Calculated properties

Task: estimate the r²SCAN result for C on O's site in hexagonal La2O3 in P-3m1 (remark: the host may rearrange around C_O(+2)).
Answer: metastable (3+/2+) level relative to the valence band maximum 1.69 eV and metastable (2+/+) level relative to the valence band maximum 2.27 eV